Computed values

- Ca₄Au₅Zn₂ [P2/m]: r2SCAN ratio of absorption cross-section to particle volume for a small sphere suspended in water at wavelengths of 400 to 700 nm 26 μm²/μm³, ratio of absorption cross-section to particle volume for a small sphere suspended in water at wavelengths of 700 to 1350 nm 7.7 μm²/μm³
- SrRhBN [P4/nmm]: r2SCAN ratio of absorption cross-section to particle volume for a small sphere suspended in water at wavelengths of 400 to 700 nm 31 μm²/μm³, ratio of absorption cross-section to particle volume for a small sphere suspended in water at wavelengths of 700 to 1350 nm 7.5 μm²/μm³
- ordered CaRh₂In₀.₅Ga₁.₅ [P4̄m2]: r2SCAN ratio of absorption cross-section to particle volume for a small sphere suspended in water at wavelengths of 400 to 700 nm 23 μm²/μm³, ratio of absorption cross-section to particle volume for a small sphere suspended in water at wavelengths of 700 to 1350 nm 5.2 μm²/μm³
- ScAgSn [P6̄2m]: r2SCAN ratio of absorption cross-section to particle volume for a small sphere suspended in water at wavelengths of 400 to 700 nm 13 μm²/μm³, ratio of absorption cross-section to particle volume for a small sphere suspended in water at wavelengths of 700 to 1350 nm 4.2 μm²/μm³
- Mg₃Ga₃Al [C2/m]: r2SCAN ratio of absorption cross-section to particle volume for a small sphere suspended in water at wavelengths of 400 to 700 nm 7.0 μm²/μm³, ratio of absorption cross-section to particle volume for a small sphere suspended in water at wavelengths of 700 to 1350 nm 4.2 μm²/μm³
- ScZr5N4 [C2/m]: r2SCAN ratio of absorption cross-section to particle volume for a small sphere suspended in water at wavelengths of 400 to 700 nm 19 μm²/μm³, ratio of absorption cross-section to particle volume for a small sphere suspended in water at wavelengths of 700 to 1350 nm 6.3 μm²/μm³
- La₂Pt₄AgAs₃ [P4̄m2]: r2SCAN ratio of absorption cross-section to particle volume for a small sphere suspended in water at wavelengths of 400 to 700 nm 14 μm²/μm³, ratio of absorption cross-section to particle volume for a small sphere suspended in water at wavelengths of 700 to 1350 nm 7.3 μm²/μm³
- Sr₃Ag₉Al₂ [Immm]: r2SCAN ratio of absorption cross-section to particle volume for a small sphere suspended in water at wavelengths of 400 to 700 nm 27 μm²/μm³, ratio of absorption cross-section to particle volume for a small sphere suspended in water at wavelengths of 700 to 1350 nm 3.8 μm²/μm³
- Nb4Ge2C [Pbam]: r2SCAN ratio of absorption cross-section to particle volume for a small sphere suspended in water at wavelengths of 400 to 700 nm 11 μm²/μm³, ratio of absorption cross-section to particle volume for a small sphere suspended in water at wavelengths of 700 to 1350 nm 4.6 μm²/μm³
- LaRuSi₂ [P2₁/m]: r2SCAN ratio of absorption cross-section to particle volume for a small sphere suspended in water at wavelengths of 400 to 700 nm 13 μm²/μm³, ratio of absorption cross-section to particle volume for a small sphere suspended in water at wavelengths of 700 to 1350 nm 6.5 μm²/μm³
- Sc₄Ir₂Pd [R3̄m]: r2SCAN ratio of absorption cross-section to particle volume for a small sphere suspended in water at wavelengths of 400 to 700 nm 18 μm²/μm³, ratio of absorption cross-section to particle volume for a small sphere suspended in water at wavelengths of 700 to 1350 nm 5.5 μm²/μm³
- Ru₄Ga₃B₂ [P4/mmm]: r2SCAN ratio of absorption cross-section to particle volume for a small sphere suspended in water at wavelengths of 400 to 700 nm 12 μm²/μm³, ratio of absorption cross-section to particle volume for a small sphere suspended in water at wavelengths of 700 to 1350 nm 5.4 μm²/μm³
- Mg₃In₂Al [Cmmm]: r2SCAN ratio of absorption cross-section to particle volume for a small sphere suspended in water at wavelengths of 400 to 700 nm 5.1 μm²/μm³, ratio of absorption cross-section to particle volume for a small sphere suspended in water at wavelengths of 700 to 1350 nm 3.0 μm²/μm³
- Mg4TaPd15 [P4/mmm]: r2SCAN ratio of absorption cross-section to particle volume for a small sphere suspended in water at wavelengths of 400 to 700 nm 15 μm²/μm³, ratio of absorption cross-section to particle volume for a small sphere suspended in water at wavelengths of 700 to 1350 nm 5.4 μm²/μm³
- ZnGa₂Al [P4/mmm]: r2SCAN ratio of absorption cross-section to particle volume for a small sphere suspended in water at wavelengths of 400 to 700 nm 2.2 μm²/μm³, ratio of absorption cross-section to particle volume for a small sphere suspended in water at wavelengths of 700 to 1350 nm 0.84 μm²/μm³
- Mg₂Rh₃Sn₂ [R3̄m]: r2SCAN ratio of absorption cross-section to particle volume for a small sphere suspended in water at wavelengths of 400 to 700 nm 24 μm²/μm³, ratio of absorption cross-section to particle volume for a small sphere suspended in water at wavelengths of 700 to 1350 nm 6.0 μm²/μm³
- MoNiPt [Imm2]: r2SCAN ratio of absorption cross-section to particle volume for a small sphere suspended in water at wavelengths of 400 to 700 nm 7.4 μm²/μm³, ratio of absorption cross-section to particle volume for a small sphere suspended in water at wavelengths of 700 to 1350 nm 3.1 μm²/μm³
- Nb₆RuAu [Pm3̄]: r2SCAN ratio of absorption cross-section to particle volume for a small sphere suspended in water at wavelengths of 400 to 700 nm 9.8 μm²/μm³, ratio of absorption cross-section to particle volume for a small sphere suspended in water at wavelengths of 700 to 1350 nm 2.6 μm²/μm³
- Y₂Ni₄RhSi₃ [P4̄m2]: r2SCAN ratio of absorption cross-section to particle volume for a small sphere suspended in water at wavelengths of 400 to 700 nm 22 μm²/μm³, ratio of absorption cross-section to particle volume for a small sphere suspended in water at wavelengths of 700 to 1350 nm 6.0 μm²/μm³
- CaRhAl₄ [Pmma]: r2SCAN ratio of absorption cross-section to particle volume for a small sphere suspended in water at wavelengths of 400 to 700 nm 11 μm²/μm³, ratio of absorption cross-section to particle volume for a small sphere suspended in water at wavelengths of 700 to 1350 nm 5.2 μm²/μm³
- Ba₄SrBi₃O₁₂ [C2/m]: r2SCAN ratio of absorption cross-section to particle volume for a small sphere suspended in water at wavelengths of 400 to 700 nm 8.1 μm²/μm³, ratio of absorption cross-section to particle volume for a small sphere suspended in water at wavelengths of 700 to 1350 nm 1.7 μm²/μm³
- LaMg3Cu8 [R3m]: r2SCAN ratio of absorption cross-section to particle volume for a small sphere suspended in water at wavelengths of 400 to 700 nm 22 μm²/μm³, ratio of absorption cross-section to particle volume for a small sphere suspended in water at wavelengths of 700 to 1350 nm 3.3 μm²/μm³
- Rh₈SbTe₂ [Immm]: r2SCAN ratio of absorption cross-section to particle volume for a small sphere suspended in water at wavelengths of 400 to 700 nm 13 μm²/μm³, ratio of absorption cross-section to particle volume for a small sphere suspended in water at wavelengths of 700 to 1350 nm 3.1 μm²/μm³
- ordered Zr₀.₅Ti₀.₅Sb [P2₁]: r2SCAN ratio of absorption cross-section to particle volume for a small sphere suspended in water at wavelengths of 400 to 700 nm 12 μm²/μm³, ratio of absorption cross-section to particle volume for a small sphere suspended in water at wavelengths of 700 to 1350 nm 5.0 μm²/μm³
- Y₅MgSe₆ [C2/m]: r2SCAN ratio of absorption cross-section to particle volume for a small sphere suspended in water at wavelengths of 400 to 700 nm 44 μm²/μm³, ratio of absorption cross-section to particle volume for a small sphere suspended in water at wavelengths of 700 to 1350 nm 7.9 μm²/μm³
- CoPt₃ [Pmmm]: r2SCAN ratio of absorption cross-section to particle volume for a small sphere suspended in water at wavelengths of 400 to 700 nm 12 μm²/μm³, ratio of absorption cross-section to particle volume for a small sphere suspended in water at wavelengths of 700 to 1350 nm 2.7 μm²/μm³
- PdCu₃Zn₄ [P4/mmm]: r2SCAN ratio of absorption cross-section to particle volume for a small sphere suspended in water at wavelengths of 400 to 700 nm 34 μm²/μm³, ratio of absorption cross-section to particle volume for a small sphere suspended in water at wavelengths of 700 to 1350 nm 0.69 μm²/μm³
- La₂Mg₄RuAg [Amm2]: r2SCAN ratio of absorption cross-section to particle volume for a small sphere suspended in water at wavelengths of 400 to 700 nm 22 μm²/μm³, ratio of absorption cross-section to particle volume for a small sphere suspended in water at wavelengths of 700 to 1350 nm 5.8 μm²/μm³
- HfZr3Cu2 [P4/mmm]: r2SCAN ratio of absorption cross-section to particle volume for a small sphere suspended in water at wavelengths of 400 to 700 nm 18 μm²/μm³, ratio of absorption cross-section to particle volume for a small sphere suspended in water at wavelengths of 700 to 1350 nm 4.7 μm²/μm³
- La₂Au₄Al₃ [Cmce]: r2SCAN ratio of absorption cross-section to particle volume for a small sphere suspended in water at wavelengths of 400 to 700 nm 19 μm²/μm³, ratio of absorption cross-section to particle volume for a small sphere suspended in water at wavelengths of 700 to 1350 nm 4.0 μm²/μm³
- Sc₄Ir₃Al [P4/mmm]: r2SCAN ratio of absorption cross-section to particle volume for a small sphere suspended in water at wavelengths of 400 to 700 nm 18 μm²/μm³, ratio of absorption cross-section to particle volume for a small sphere suspended in water at wavelengths of 700 to 1350 nm 4.8 μm²/μm³
- BaSr₃Ir [Cmcm]: r²SCAN+rVV10 ratio of absorption cross-section to particle volume for a small sphere suspended in water at wavelengths of 400 to 700 nm 37 μm²/μm³, ratio of absorption cross-section to particle volume for a small sphere suspended in water at wavelengths of 700 to 1350 nm 9.8 μm²/μm³